Calculated properties

According to BEEF-vdW, Ni₂Pd (P3̄m1) has a net magnetic moment of 1.66 μB/formula unit.